Calculated properties

| compound | space group | case | theory | result |
|---|---|---|---|---|
| fluorite-type nickel disilicide | - | -0.75% uniaxial strain along [001] | PBE | in-plane ρ0 × λ (⊥ c) 12.47 10⁻¹⁶ Ω m²; ρλ along the c-axis 12.93 10⁻¹⁶ Ω m²; strain energy per atom 0.107 meV atom⁻¹; uniaxial stress (tension positive) -0.351 GPa |
| yttrium hypocarbide | R-3m | - | r2SCAN | in-plane ρ0 × λ (⊥ c) 16.47 10⁻¹⁶ Ω m²; ρλ along the c-axis 49.41 10⁻¹⁶ Ω m² |